formula, symmetry, case, functional, result
rhombohedral Na2CdNiCl6, "R3, no. 146", -, r2SCAN+U, ΔE_hull 49 meV atom⁻¹; crystallographic density Dx 3.16 g/cm^3
orthorhombic Y3Si2O8Cl(1 0 0) surface, "Pnma, no. 62", "terminated by YO2 over 2 O, from the bulk band edges", DFT (r2SCAN), surface electron affinity 1.6 eV